compound & space group & method & r2SCAN band gap without spin-orbit coupling [eV] \\
\hline
CsRb2Sb2Br9 & P-3m1 & r2SCAN & 1.98 \\